Calculated properties

- Na2MgMoO4 in P2/m: r2SCAN+U energy above hull 18 meV/atom, density 4.34 g/cm³
- NbON in C2/m: r2SCAN shifted to the HSE06 gap refractive index at long wavelengths 2.69, electronic permittivity 7.24, refractive index at 589 nm 2.91, birefringence at long wavelengths 0.293, birefringence at 589 nm 0.405, Abbe number 8.7
- Mn4YB in P6/mmm: DFT (r2SCAN) interband ε2 (3 eV) 12, interband ε2 (5 eV) 6.9
- PdCa3Ba in Pm-3m: DFT (PBEsol) resistivity at 300 K 42.3 μΩ cm